Calculated properties

[r2SCAN] Cs2CuRhF6 (Fm-3m) (remark: doubtful: two programs disagree under PBEsol): optical constant k at λ = 589 nm = 1.252, refractive index at 193 nm = 2.330, optical constant k at λ = 193 nm = 0.580